{"compound": "C₁₀H₁₃NO₄", "space_group": "P-1, triclinic", "method": "r2SCAN with spin–orbit coupling", "r2SCAN-calculated gap including spin-orbit effects [eV]": 2.46}
{"compound": "Pb₃RaO₄", "space_group": "P-62c, hexagonal", "method": "r2SCAN with spin–orbit coupling", "r2SCAN-calculated gap including spin-orbit effects [eV]": 2.35}